NiPtS$_{4}$ (space group C2/m) by r2SCAN+D3(BJ) → conventional cell volume 204.3 Å³, number of formula units Z 2, volume per atom 17.03 Å³
LiNi$_{2}$Si$_{2}$ (space group P4/nmm) by r2SCAN → conventional cell volume (10 atoms) 132.4 Å³
Ni$_{6}$Zr$_{7}$ (space group R$\bar{3}$m) by HSE06 → conventional cell volume (hexagonal axes, Z = 3) 642.4 Å³
AuKSe$_{2}$ (space group P4/mbm) by PBEsol → conventional cell volume 216.8 Å³, number of formula units Z 2
AlIn$_{2}$N$_{4}$Sc (space group C2/m) by PBEsol → conventional cell volume 179.3 Å³, number of formula units Z 2
BiMg$_{4}$N$_{6}$Sb (space group Cm) by PET-OMat-S+D3(BJ) (machine-learned potential) → conventional cell volume 335.9 Å³, number of formula units Z 2
W (space group Im-3m) by HSE06 → conventional cell volume (2 atoms) 31.66 Å³, volume per atom 15.83 Å³
cebaite-(Ce) (Ba$_{3}$C$_{5}$Ce$_{2}$F$_{2}$O$_{15}$) by r2SCAN+U → conventional cell volume (108 atoms) 1435 Å³
Cu2GaSi (space group P4/mmm) by PET-OMat-S (machine-learned potential) → conventional cell volume 53.79 Å³, number of formula units Z 1
Cd$_{4}$Mg$_{2}$S$_{2}$Se$_{3}$Te (space group C2) by PBEsol → conventional cell volume 523.1 Å³, number of formula units Z 2
F$_{2}$HLi (space group R$\bar{3}$m) by PBEsol → conventional cell volume (hexagonal axes, 12 atoms) 100.9 Å³
L12 Al$_{3}$Sc by LDA → conventional cell volume 65.86 Å³, number of atoms in the cell 4, volume per atom 16.46 Å³
Co$_{3}$O$_{8}$Sn (space group P6$_{3}$mc) by r2SCAN+U → conventional cell volume 251.8 Å³, number of formula units Z 2
SeTe$_{3}$Ti (space group Ama2) by PBEsol → conventional cell volume 521.8 Å³, number of formula units Z 4
CoFe (space group P$\bar{3}$m1) by PET-OMat-S (machine-learned potential) (remark: not the ground state) → conventional cell volume (4 atoms) 42.46 Å³
CsRb2AsF6 (space group R3) by SevenNet-0 (machine-learned potential) → conventional cell volume (hexagonal axes) 649.8 Å³, number of atoms in the cell 30
SiSn (space group Fmmm) by PBEsol → conventional cell volume 451.5 Å³, number of formula units Z 8
AlS (space group C2/m) by r2SCAN+rVV10 → conventional cell volume 179.2 Å³, number of atoms in the cell 8, volume per atom 22.40 Å³
Bi$_{2}$Sb$_{2}$Sr$_{5}$ (space group Cmce) by r2SCAN → conventional cell volume (36 atoms) 1325 Å³
Hg3SSeTe (space group P3m1) by r2SCAN → conventional cell volume (6 atoms) 182.9 Å³
BaIn6 (space group Cmmm) by r2SCAN → conventional cell volume (14 atoms) 417.8 Å³
AsBi (space group R3) by r2SCAN+D4 → conventional cell volume (hexagonal axes) 6363 Å³, number of formula units Z 105, volume per atom 30.30 Å³
N$_{3}$OTi$_{4}$ (space group Cmmm) by GFN1-xTB (tight binding) → conventional cell volume 149.6 Å³, number of formula units Z 2
Al$_{2}$Ga$_{4}$Pd$_{3}$Ru$_{3}$ (space group C2/m) by PET-OMAD-S (machine-learned potential) → conventional cell volume 327.7 Å³, number of formula units Z 2